Formula	Functional	CBM of In0.125Al0.75Ga0.125As0.75Sb0.25 relative to In0.4375Al0.375Ga0.1875As [eV]	VBM of In0.4375Al0.375Ga0.1875As relative to In0.125Al0.75Ga0.125As0.75Sb0.25 [eV]	Theoretical band gap Eg of In0.4375Al0.375Ga0.1875As [eV]	Theoretical band gap Eg of In0.125Al0.75Ga0.125As0.75Sb0.25 [eV]
interface of In0.4375Al0.375Ga0.1875As with In0.125Al0.75Ga0.125As0.75Sb0.25, pseudomorphic on InP(001)	HSE06 with spin–orbit coupling	0.473	-0.105	1.199	1.568